Task: estimate the rVV10 result for Ir2La in Fd-3m, No. 227.
Answer: cell volume (24 atoms) 479.3 Å³

Q: What does CHGNet 0.3.0 (machine-learned potential) give for cubic perovskite O3PbZr?
A: The cell volume is 74.66 Å³, the number of atoms in the cell is 5 and the volume per atom is 14.93 Å³.